Computed values

r2SCAN predicts that Hf6Zr2C [R-3m, no. 166] has a computed band gap of 0.00 eV.

LDA gives MgHgTe2 [P-4m2, no. 115] (in the CdHgTe2 lattice) a computed band gap of 0.51 eV.

r2SCAN gives Zr3Cu4Sn4 [I-42m, no. 121] a R(450 nm) of 45 %, a R(550 nm) of 46 %, a R(633 nm) of 51 % and a R(650 nm) of 52 %.

r2SCAN gives CaCoOS [P63mc, no. 186] a modulus of the cobalt nuclear quadrupole coupling e²Qq/h of 32.0 MHz, a highest zero-field quadrupole resonance frequency of the Co nuclei of 6.75 MHz, a main component V_zz of the EFG tensor at O of 3.60 ×10²¹ V/m², an EFG asymmetry (O) of 0.07, a modulus of the oxygen nuclear quadrupole coupling e²Qq/h of 2.23 MHz and a highest zero-field quadrupole resonance frequency of the O nuclei of 0.668 MHz.

r2SCAN+rVV10 predicts that Rb2Cu2SeS [Amm2, no. 38] has a mean Bader charge on rubidium atoms of 0.80 e, a mean Bader charge on copper atoms of 0.20 e, a mean Bader charge on selenium atoms of -0.97 e and a mean Bader charge on sulfur atoms of -1.04 e.

PET-MAD-S 1.6 (machine-learned potential) predicts that In5AlSb6 [P3m1] has a frequency of the lowest Γ-point optical mode (negative values denote imaginary frequencies) of 22.35 cm-1.

MS0 gives VMo2 [P21/m, no. 11] a mean atomic volume of 14.8 Å³/atom.

r2SCAN predicts that YPd2O4 [I41/a, no. 88] has an electrical resistivity due to phonon scattering at 300 K in the direction of highest conductivity, calculated with r²SCAN of 22.20 uOhm cm.

HSE06 gives Sr2CeThAs4 [P2/m, no. 10] a computed band gap of 0.90 eV.

r2SCAN gives CaAu2GaAl [I-4m2, no. 119] (in the CaZn2GaAl lattice) a phonon contribution to the basal-plane electrical resistivity at 300 K of 14.18 uOhm cm, a c-axis ρ_e-ph at 300 K of 22.80 uOhm cm, an EPC constant λ of 0.645 and an electron mean free path at 300 K of 6.747 nm.

r2SCAN predicts that Sr5CaAl2O8F2 [Fmm2, no. 42] has a shear modulus G of 64.0 GPa, a Young's modulus of 159 GPa, a Poisson's ratio (μ) of 0.24, a D_calc of 4.68 g/cm3, a B of 102 GPa and a universal anisotropy index A^U of 0.12.

r2SCAN+U predicts that BaMgFeF7 [P21/c] has a convex hull distance ΔE_hull of 3 meV/atom and a D_calc of 4.46 g/cm3.

r2SCAN predicts that the 119Sn Mössbauer spectrum of Pd2Au6Sn [P42/mnm, no. 136] has a Sn IS vs. CaSnO3 or SnO2 of 1.80 mm/s, a quadrupole splitting ΔE_Q of Sn of -1.23 mm/s, a main component V_zz of the EFG tensor at Sn of 14.3 ×10²¹ V/m² and an EFG asymmetry (Sn) of 0.49.

r2SCAN+rVV10 gives cubic V(100) on tetragonal Cu2ZnSiTe4(001) (remark: this method failed a lab check: work of separation) a work of separation per unit area of 2.34 J/m2.

r2SCAN+rVV10 predicts that ZnInGaBr4 [P21/m, no. 11] has a barycentre of the filled part of the Ga 4s band referenced to the valence band edge E_v of -3.14 eV, a Ga 4p PDOS per atom integrated over occupied states of 0.9, a Br 4p PDOS per atom integrated over occupied states of 5.5 and a barycentre of the filled part of the Br 4p band referenced to the valence band edge E_v of -2.33 eV.

r2SCAN gives Na2BiInBr6 [R3, no. 146] a r²SCAN bandgap excluding SOC of 2.58 eV.

r2SCAN+U+rVV10 predicts that BeCoI4 [I-4, no. 82] has an electron effective mass in the ab plane of 14 m₀ and a conduction-band effective mass along c of 8.7 m₀.

r2SCAN predicts that W [Im-3m] has a maximum phonon frequency of 224 cm-1, a DOS-weighted average phonon frequency ω_av of 163 cm-1, a Debye temperature Θ_D based on the mean phonon frequency ⟨ω⟩ of 313 K, a largest phonon band gap of 0 cm-1, a zero-point energy of 30.3 meV/atom and a specific heat at constant volume at 298 K of 0.129 J g⁻¹ K⁻¹. As measured, W (Im-3m) has a Debye temperature of 400 K (bcc).

r2SCAN+rVV10 predicts that amorphous Sb17Ge9Se64Te10 (remark: a learned potential made the glass; this method failed its lab check; its conductivities tend to be low) has an Allen-Feldman thermal conductivity at 300 K of 0.148 W m-1 K-1 and a thermal diffusivity (300 K) of 0.115 mm²/s.

r2SCAN predicts that PtIn [P213, no. 198] has a formation energy per atom of -0.53 eV/atom.

TASK predicts that Ta substituting for Sc (Ta_{Sc}) (3-fold site) in Sc4P3Te [P63/mmc, no. 194] (3.12% Ta doping) has a N(E) within ~0.4 eV of E_F of 0.289 states/eV per atom.

PBEsol predicts that Mg3Ga2O6 [R3m, no. 160] has a computed direct band gap of 2.606 eV.

r2SCAN with HSE06 band edges predicts that an O vacancy (V_{O}) in BaTi5O11 (barium pentatitanate) [P21/c, no. 14] (4e (0.48, 0.24, 0.24)) (remark: further charges may be stable) has a number of unpaired electrons in the +2 charge state of 0.00 and a number of unpaired electrons in the +1 charge state of 1.

r2SCAN predicts that Mg6LaZr [P4/mmm, no. 123] has a formation energy per atom of -0.01 eV/atom.

r2SCAN+rVV10 and r2SCAN predicts that CH3O3PSn (tin(II) methylphosphonate) [P21/c, no. 14] has a Froehlich coupling parameter of the electron polaron of 3.01, an E_b (electron polaron) of 136 meV, a polaron mass for electrons of 1.8 m₀ and an average energy of the polar longitudinal-optic modes of 43 meV.

r2SCAN-L predicts that Ti3Cu [Fm-3m] (remark: doubtful: the cells may be in different spin or electronic states, so their differences needn't come from the stated change) has a N(E) within ~0.2 eV of E_F of 1.297 states/eV per atom and an average v_F of 2.242 10⁵ m/s.

v2-sregTM gives TiVGe(001) surface [I4/mmm, no. 139] (film 13.8 angstroms in thickness) an electron work function of 3.54 eV.

r2SCAN gives Ti4WRh3 [P4/mmm] (remark: metallic, and in good metals electrons carry most of the heat) a Pugh's ductility index (B/G) of 4.29, a compressional wave velocity of 5.29 km s⁻¹, a v_t of 2.23 km s⁻¹, a mean sound speed of 2.52 km s⁻¹, a Debye temp. of 305 K and an amorphous limit of the lattice thermal conductivity of 0.89 W m-1 K-1.

r2SCAN predicts that Ti6AgSn [P-6m2, no. 187] has a bulk resistivity times mean free path along the axis where the product is largest of 45.7 ×10⁻¹⁶ Ω m².

r2SCAN predicts that Zr6NiSn2H10 [P-62c, no. 190] has a CIE L* of 76, an a* value of 1, a color parameter b* of 1 and a C* of 1.

r2SCAN+rVV10 gives BaHfSb2 [R-3m, no. 166] a bulk elastic modulus of 56 GPa.

r2SCAN predicts that In5Sn2Bi [Pbam, no. 55] has a mean Bader charge on indium atoms of 0.19 e, a mean Bader charge on tin atoms of -0.25 e and a mean Bader charge on bismuth atoms of -0.44 e.